Simulation summary

AgMg<sub>2</sub>InSe<sub>4</sub> (Cm, #8), Ag antisite on the Mg site, Wyckoff site 2a, x = 0.23, y = 0, z = 0.58 by HSE06 (remark: further charges may be stable) => E(0/−) - E<sub>VBM</sub> 0.36 eV, E<sub>CBM</sub> - E(0/−) 0.80 eV
amorphous SiO<sub>2</sub>, Co incorporated on the Si site, arithmetic mean over sites by r2SCAN (remark: the same calculation in HSE06 failed its lab check; a learned potential made the glass) => E(+/0) - E<sub>VBM</sub> -0.07 eV, E(0/−) - E<sub>VBM</sub> 2.49 eV, E(−/2−) - E<sub>VBM</sub> 5.13 eV
double perovskite Ba<sub>2</sub>InTaO<sub>6</sub>, Co incorporated on the Ta sublattice by r²SCAN with HSE06 band edges => E(−/2−) - E<sub>VBM</sub> 2.38 eV, E<sub>CBM</sub> - E(−/2−) 3.50 eV, E(2−/3−) - E<sub>VBM</sub> 3.42 eV, E<sub>CBM</sub> - E(2−/3−) 2.46 eV, E(3−/4−) - E<sub>VBM</sub> 5.70 eV
wurtzite-stannite Cu<sub>2</sub>HgGeS<sub>4</sub>, F incorporated on the S sublattice, 4b site (0.23, 0.84, 0.14) by HSE06 => E(+/0) - E<sub>VBM</sub> 1.18 eV, E<sub>CBM</sub> - E(+/0) 0.01 eV
monoclinic HfO<sub>2</sub>, In-Cu pair (In<sub>Hf</sub>–Cu<sub>i</sub>) by r2SCAN (remark: the host may rearrange around In_Hf–Cu_i(-2); the host may rearrange around In_Hf–Cu_i(-3); some electrons of In_Hf–Cu_i(-3) may be the host's own; a lower state of In_Hf–Cu_i(-3) may be missing) => E(2−/3−) - E<sub>VBM</sub> 4.54 eV
Ba<sub>2</sub>AsSe<sub>3</sub>Br (Pnma, #62), K incorporated on the Ba sublattice, Wyckoff site 4c, atomic coordinates 0.13, 0.25, 0.14 by r²SCAN+rVV10 with HSE06 band edges (remark: further charges may be stable) => E(0/−) - E<sub>VBM</sub> 0.47 eV, E<sub>CBM</sub> - E(0/−) 2.12 eV
BeZnSi<sub>2</sub>As<sub>4</sub> (I-4, #82), H interstitial by r²SCAN with HSE06 band edges => E(+/−) - E<sub>VBM</sub> 0.82 eV, E<sub>CBM</sub> - E(+/−) 0.94 eV
Ba<sub>2</sub>Bi<sub>2</sub>O<sub>5</sub> (P2<sub>1</sub>/c, #14), Pb incorporated on the Bi sublattice by HSE06 => E(+/−) - E<sub>VBM</sub> 0.97 eV, E<sub>CBM</sub> - E(+/−) 2.04 eV